DFT-r2SCAN run on W_Ti substitutional impurity at the interface between TiC(111) and 4H-SiC(000-1), incorporated dose: 3.05x10^14 at/cm2 (remark: an idealized interface; this method failed its lab check on Si and Ge) finished: energy relative to the main interface site (in place of Ti, in the third atomic layer of TiC) = 0.00 eV, energy relative to the main interface site (in place of Ti, in the interior of TiC) = -0.27 eV
DFT-r2SCAN run on Be replacing Ge or Si at the interface between Si0.5Ge0.5 and the Si(111) substrate, incorporated dose: 1.95x10^14 at/cm2 (remark: the alloy is an ordered stand-in) finished: energy relative to the main interface site (in place of Si, in the interior of Si) = 0.57 eV, energy relative to the main interface site (in place of Si, in the sixth atomic layer of Si) = 0.57 eV, energy relative to the main interface site (in place of Si, in the third atomic layer of Si) = 0.53 eV, energy relative to the main interface site (in place of Si, in the first atomic layer of Si) = 0.32 eV, energy relative to the main interface site (in place of Si, in the first atomic layer of Si0.5Ge0.5) = 0.04 eV, energy relative to the main interface site (in place of Ge, in the second atomic layer of Si0.5Ge0.5) = 0.08 eV
DFT-r2SCAN run on C segregated at the SiO2/Si(111) interface on the Si site, abrupt interface model, incorporated dose: 1.95x10^14 at/cm2 (remark: energies inside the oxide are probably several eV too high; an idealized interface; this method failed its lab check) finished: energy relative to the main interface site (in place of Si, in the interior of SiO2) = 5.51 eV
DFT-r2SCAN run on Si(111)/Er3Si5(0001) heterointerface with Ge atoms occupying Si sites, incorporated dose: 1.3x10^14 at/cm2 (remark: an idealized interface; this method failed its lab check) finished: energy relative to the main interface site (in place of Si, in the second atomic layer of Er3Si5) = 0.02 eV, energy relative to the main interface site (in place of Si, in the interior of Er3Si5) = 0.01 eV
DFT-r2SCAN run on carbon replacing silicon at the interface between Pt2Si(001) and Si(001), incorporated dose: 1.69x10^14 at/cm2 (remark: another sort of site lies lower; the contact is strongly strained; a lone dopant may differ; an idealized interface; this method failed its lab check) finished: energy relative to the main interface site (in place of Si, in the interior of Pt2Si) = 3.88 eV
DFT-r2SCAN run on Sc in place of Al or Ga at the interface of AlAs on GaAs(001), 1.56×10¹⁴ per cm² finished: energy relative to the main interface site (in place of Ga, in the interior of GaAs) = 0.12 eV, energy relative to the main interface site (in place of Ga, in the eighth atomic layer of GaAs) = 0.12 eV, energy relative to the main interface site (in place of Ga, in the fourth atomic layer of GaAs) = 0.12 eV, energy relative to the main interface site (in place of Ga, in the second atomic layer of GaAs) = 0.05 eV, energy relative to the main interface site (in place of Al, in the first atomic layer of AlAs) = 0.00 eV, energy relative to the main interface site (in place of Al, in the interior of AlAs) = -0.04 eV
DFT-HSE06 run on Ge- or Si-site N at the SiO2-on-Si0.75Ge0.25(001) interface, incorporated dose: 1.66x10^14 at/cm2 (remark: another sort of site lies lower; energies inside the oxide are probably several eV too high; a lone dopant may differ; an idealized interface; this method failed its lab check) finished: energy relative to the main interface site (in place of Ge, in the interior of Si0.75Ge0.25) = 1.34 eV, energy relative to the main interface site (in place of Si, in the second atomic layer of Si0.75Ge0.25) = 0.00 eV, energy relative to the main interface site (in place of O, in the interface) = -0.51 eV, energy relative to the main interface site (in place of Si, in the interior of SiO2) = 11.74 eV
DFT-HSE06 run on C54-TiSi2(010) contact on Si(001) with Al_Si at the interface, incorporated dose: 1.35x10^14 at/cm2 (remark: the contact is strongly strained; an idealized interface; the same calculation in r2SCAN failed its lab check) finished: energy relative to the main interface site (in place of Si, in the interior of Si) = 1.85 eV, energy relative to the main interface site (in place of Si, in the third atomic layer of Si) = 0.73 eV, energy relative to the main interface site (in place of Si, in the first atomic layer of Si) = 0.00 eV, energy relative to the main interface site (in place of Si, in the interior of C54-TiSi2) = 0.93 eV
DFT-HSE06 run on Ga substituting for Si at the type-A NiSi2(111)/Si(111) interface, incorporated dose: 1.95x10^14 at/cm2 (remark: an idealized interface; the same calculation in r2SCAN failed its lab check) finished: energy relative to the main interface site (in place of Si, in the interior of Si) = 0.92 eV, energy relative to the main interface site (in place of Si, in the third atomic layer of Si) = 0.80 eV, energy relative to the main interface site (in place of Si, in the first atomic layer of NiSi2) = 0.09 eV, energy relative to the main interface site (in place of Si, in the third atomic layer of NiSi2) = 0.00 eV, energy relative to the main interface site (in place of Si, in the interior of NiSi2) = -0.50 eV
DFT-HSE06 run on P replacing Ge or Si at the interface between Si0.5Ge0.5 and the Si(111) substrate, incorporated dose: 1.95x10^14 at/cm2 (remark: the alloy is an ordered stand-in) finished: energy relative to the main interface site (in place of Si, in the interior of Si) = 0.00 eV, energy relative to the main interface site (in place of Si, in the third atomic layer of Si) = 0.00 eV, energy relative to the main interface site (in place of Si, in the second atomic layer of Si) = 0.01 eV, energy relative to the main interface site (in place of Ge, in the interior of Si0.5Ge0.5) = 0.11 eV
DFT-HSE06 run on NiSi2(001)/Si(001) junction with Co replacing Ni at the interface, incorporated dose: 1.69x10^14 at/cm2 (remark: an idealized interface; the same calculation in r2SCAN failed its lab check) finished: energy relative to the main interface site (in place of Ni, in the third atomic layer of NiSi2) = 0.00 eV, energy relative to the main interface site (in place of Ni, in the interior of NiSi2) = -0.17 eV
DFT-r2SCAN run on Si(110)/MoSi2(001) heterointerface with Al atoms occupying Si sites, incorporated dose: 1.59x10^14 at/cm2 (remark: the contact is strongly strained; an idealized interface; this method failed its lab check) finished: energy relative to the main interface site (in place of Si, in the interior of Si) = 1.47 eV, energy relative to the main interface site (in place of Si, in the fifth atomic layer of Si) = 1.36 eV, energy relative to the main interface site (in place of Si, in the second atomic layer of Si) = 0.95 eV, energy relative to the main interface site (in place of Si, in the first atomic layer of Si) = 0.19 eV, energy relative to the main interface site (in place of Si, in the first atomic layer of MoSi2) = 0.00 eV, energy relative to the main interface site (in place of Si, in the third atomic layer of MoSi2) = 0.50 eV